DFT results

MnTe (F-43m), (110) surface / r2SCAN / surface energy per unit area: 0.40 J m⁻²
Fe2Ni (Immm) / r2SCAN / average Bader volume of Fe: 11.2 Å³ / average Bader volume of Ni: 12.2 Å³